Calculated properties

Crystal  Case  Method  Remark  Unrelaxed charge transition level from E_VBM, +1 → 0 in the +1 geometry [eV]  E_C − E_t, vertical transition +1 → 0 [eV]  Unrelaxed charge transition level from E_VBM, 0 → +1 in the 0 geometry [eV]  E_C − E_t, vertical transition 0 → +1 [eV]
O66.67Zr33.33 glass  interstitial ruthenium (Ru_i), site-to-site average  hybrid DFT (HSE06)  this method missed its lab check; a learned potential made the glass  4.56  0.60  2.51  2.69